DFT results

We ran r2SCAN+rVV10 on SrCaMgAs$_{2}$ (space group #36) and found that its Mg–As nearest-neighbor distance is 2.61 angstrom, its Ca–As nearest-neighbor distance is 2.93 angstrom and its Sr–As nearest-neighbor distance is 3.14 angstrom.
We ran r2SCAN+rVV10 on rhombohedral RbLaS2(10-14) covered by cubic TiN(100) and found that its smallest cross-interface atomic separation is 2.61 angstrom and its interface dipole barrier is 0.328 eV.
When CuWO$_{4}$ (space group #2) is calculated with r²SCAN, the atomisation energy per atom including spin-orbit effects is 5.55 eV per atom.
We ran r²SCAN on Au4SiGeO6 (space group P1) (remark: doubtful: two programs disagree under PBEsol) and found that its formation energy per atom is -1.00 eV per atom.
When Cu$_{2}$PdF$_{6}$ (space group #15) is calculated with r2SCAN+U, the energy above the convex hull is 118 meV atom⁻¹ and the D$_{calc}$ is 4.52 g cm⁻³.
When alpha-LiAlH$_{4}$ is calculated with r²SCAN, the specific heat c$_{v}$ at 298 K is 2.02 J/(g K).
We ran r2SCAN+U on CsLiNpO$_{3}$ (space group #63) and found that its net spin moment is 0.00 μ_B/atom.
We ran CHGNet 0.3.0 (machine-learned potential) on Ag$_{6}$AsPS$_{8}$ (space group #6) (-2.4% uniaxial strain along [100]) (remark: without LO-TO splitting) and found that its highest optical phonon frequency at Γ is 390 cm-1.
We ran PBEsol on InAlPSb (space group #160) (remark: without LO-TO splitting) and found that its highest optical phonon frequency at Γ is 340 cm-1.
When CsRb$_{2}$SrCl$_{5}$ (space group #71) is calculated with r2SCAN+rVV10, the Cs 5p orbital occupancy per atom is 6.0, the band center ε_5p − E$_{VBM}$ of occupied Cs states is -6.54 eV, the Rb 4p orbital occupancy per atom is 6.0, the band center ε_4p − E$_{VBM}$ of occupied Rb states is -8.65 eV, the Cl 3p orbital occupancy per atom is 5.8 and the band center ε_3p − E$_{VBM}$ of occupied Cl states is -0.85 eV.
We ran r2SCAN+rVV10 on C$_{12}$H$_{8}$Br$_{2}$O$_{4}$S$_{2}$ (space group #15) and found that its energy above the convex hull is 347 meV atom⁻¹, its cohesive energy (E$_{coh}$) is 4.85 eV per atom and its D$_{calc}$ is 2.21 g cm⁻³.
When La$_{2}$PdCu$_{3}$Ge$_{4}$ (space group #115) is calculated with r²SCAN, the ε″ (interband, 3 eV) is 11 and the ε″ (interband, 5 eV) is 7.5.